r2SCAN predicts that Ni6InAs (P4/mmm, no. 123) has a cell volume V of 94.80 Å³, a number of formula units Z of 1 and a volume per atom of 11.85 Å³. PBEsol predicts that LiCuAl2Se4 (I-4, no. 82) has a cell volume V (Z = 2) of 353.4 Å³ and a volume per atom of 22.09 Å³.